r2SCAN meta-GGA predicts that antifluorite Mg2Sn (space group Fm-3m) has a unit cell volume of 308.9 Å³ and a number of formula units Z of 4.
r2SCAN meta-GGA gives HfNbNiSi$_3$ (space group #38) a unit cell volume (Z = 2) of 183.3 Å³.
MACE-MPA-0+D3(BJ) (machine-learned potential) predicts that delafossite CuScO$_2$ (space group #166) has a unit cell volume (hexagonal axes, 12 atoms) of 153.7 Å³.
r2SCAN meta-GGA gives Nb$_3$WAl$_2$ (space group #123) a unit cell volume of 100.5 Å³, a number of atoms in the cell of 6 and a volume per atom of 16.76 Å³.
r2SCAN+U gives Ti4F9 (space group Pm-3m) a unit cell volume (13 atoms) of 140.1 Å³.
r2SCAN meta-GGA predicts that Al$_2$O$_3$ (space group #148) has a unit cell volume (hexagonal axes, 30 atoms) of 267.2 Å³ and a volume per atom of 8.908 Å³.
r2SCAN+rVV10 gives Rb$_2$GeOSe$_2$ (space group #12) a unit cell volume (Z = 4) of 716.9 Å³.
r2SCAN+U gives LiNi$_2$H$_3$P$_4$O$_{14}$ (space group #9) a unit cell volume of 1037 Å³ and a number of formula units Z of 4.
PET-OMat-S (machine-learned potential) predicts that ZrTi$_2$Mo (space group #123) has a unit cell volume of 72.77 Å³ and a number of atoms in the cell of 4.
MACE-MPA-0 (machine-learned potential) predicts that Na$_2$Te (space group #225) has a unit cell volume (12 atoms) of 389.1 Å³.
DFT-LDA gives Sr3MgO (space group Pm-3m) a unit cell volume (5 atoms) of 137.9 Å³.
r2SCAN+U gives CdNiTc$_2$O$_6$ (space group #146) a unit cell volume (hexagonal axes, 30 atoms) of 334.2 Å³ and a volume per atom of 11.14 Å³.
r2SCAN meta-GGA predicts that Ru$_5$PtGa$_6$ (space group #71) has a unit cell volume of 326.6 Å³ and a number of formula units Z of 2.
DFT (PBEsol) predicts that La$_3$Ir$_3$Ga$_2$ (space group #63) has a unit cell volume (Z = 4) of 688.8 Å³.
DFT-LDA gives ordered In$_{0.5}$Ga$_{0.5}$As (space group #39) a unit cell volume of 793.7 Å³ and a number of atoms in the cell of 32.
r2SCAN meta-GGA gives Ni$_4$LiCu (space group #10) a unit cell volume of 64.72 Å³, a number of formula units Z of 1 and a volume per atom of 10.79 Å³.